Formula & Space group & Case & Method & Λ_median of heat-carrying phonons [nm] & κ-weighted median phonon speed [km/s] & Median relaxation time of heat-carrying phonons [ps] \\
\hline
SrNi2(AsO4)2 & R-3 & at 300 K & r2SCAN+U & 2.1 & 2.2 & 1.2 \\
AgBi2O4 & P4/ncc & at 300 K & r²SCAN & 36 & 1.6 & 22 \\
pre-perovskite lead titanium oxide & - & at 300 K & r²SCAN & 4.3 & 1.8 & 3.1 \\
fergusonite erbium orthotantalate & C2/c & at 600 K & r²SCAN & 8.8 & 2.7 & 3.1 \\